DFT-PBEsol gives TiSnO4 (No. 65) a cell volume of 135.5 Å³ and a number of formula units Z of 2.
PET-OMAD-S (machine-learned potential) gives BeGeAs2 (R3m) a cell volume (hexagonal axes) of 235.5 Å³, a number of formula units Z of 3 and a volume per atom of 19.62 Å³.
MACE-MPA-0 (machine-learned potential) gives AuAg7InSb (No. 6) a cell volume of 201.3 Å³, a number of formula units Z of 1 and a volume per atom of 20.13 Å³.
PET-OMat-S (machine-learned potential) predicts that Zr3MoRu2Si3 (Amm2) has a cell volume of 293.0 Å³ and a number of formula units Z of 2.
DFT-r2SCAN gives Tb2Rh3Ge5 (Ibam) a cell volume of 708.8 Å³ and a number of atoms in the cell of 40.
DFT-HSE06 gives Mg3VO4 (No. 10) a cell volume (32 atoms) of 302.1 Å³.
r2SCAN+rVV10 gives Rb2NaYCl6 (Fm-3m) a cell volume (40 atoms) of 1171 Å³.
PET-OMat-S (machine-learned potential) predicts that Ge has a cell volume of 191.9 Å³, a number of atoms in the cell of 8 and a volume per atom of 23.99 Å³.
LAK gives W2NbB2 (No. 127) a cell volume (10 atoms) of 121.4 Å³.
DFT-PBE gives BaMn2O3 (No. 65) a cell volume (Z = 2) of 191.5 Å³.
DFT-PBE gives TiSiC2 (R3m) a cell volume (hexagonal axes) of 151.2 Å³ and a number of atoms in the cell of 12.
PET-OMat-S+D3(BJ) (machine-learned potential) predicts that Kr (No. 229) has a cell volume of 104.4 Å³ and a number of atoms in the cell of 2.
DFT-r2SCAN predicts that CuIrS2 (R-3m) has a cell volume (hexagonal axes, 12 atoms) of 220.7 Å³.
r2SCANh predicts that CaZn15Ta8N24 (P1) has a cell volume (48 atoms) of 613.4 Å³.
DFT-r2SCAN gives K4Mo14N21 (R3) a cell volume (hexagonal axes, 117 atoms) of 1493 Å³.
DFT-PBEsol predicts that Zr3PtPdNiAl3 (No. 189) has a cell volume (18 atoms) of 302.3 Å³.
DFT-r2SCAN predicts that ordered In0.2Ga0.8Sb0.6P0.4 (No. 44) has a cell volume of 525.1 Å³ and a number of atoms in the cell of 20.
DFT-PBEsol predicts that B2 TiAu has a cell volume of 33.41 Å³ and a number of atoms in the cell of 2.
PET-OMat-S (machine-learned potential) gives NaPrRuH6 (No. 129) a cell volume (Z = 2) of 204.6 Å³.
Tersoff (force field) gives Ge3Si (R3m) a cell volume (hexagonal axes) of 263.2 Å³, a number of atoms in the cell of 12 and a volume per atom of 21.94 Å³.
r2SCANh predicts that BeP (No. 61) has a cell volume (Z = 8) of 213.4 Å³ and a volume per atom of 13.34 Å³.
DFT-r2SCAN predicts that Mg3Ni4P4 (No. 71) has a cell volume of 289.3 Å³ and a number of formula units Z of 2.
r2SCAN+rVV10 predicts that V2MoCo9 (No. 164) has a cell volume of 127.9 Å³ and a number of formula units Z of 1.
PBE+U gives Ba5Ti4CrO15 (No. 65) a cell volume (Z = 2) of 649.0 Å³.
DFT-r2SCAN predicts that KLi3S2 (No. 164) has a cell volume of 109.3 Å³, a number of formula units Z of 1 and a volume per atom of 18.21 Å³.
GFN1-xTB (tight binding) predicts that LiAg3I4 (C2/m) has a cell volume (Z = 2) of 449.7 Å³ and a volume per atom of 28.10 Å³.
PET-OMAD-S (machine-learned potential) predicts that Li2TaNbO6 (No. 146) has a cell volume (hexagonal axes) of 315.0 Å³ and a number of formula units Z of 3.
DFT (LDA) gives InZr3 (No. 139) a cell volume (8 atoms) of 168.9 Å³ and a volume per atom of 21.11 Å³.
r2SCAN+U predicts that CuMnSiO4 (No. 62) has a cell volume of 313.9 Å³ and a number of atoms in the cell of 28.
DFT-r2SCAN gives Ir3Zn4 (R-3m) a cell volume (hexagonal axes) of 311.2 Å³ and a number of formula units Z of 3.
DFT-PBEsol gives Sm6Zn2CuAl3 (No. 65) a cell volume of 572.7 Å³ and a number of formula units Z of 2.
DFT-HSE06 gives LaCrCl6 (No. 225) a cell volume (Z = 4) of 1071 Å³.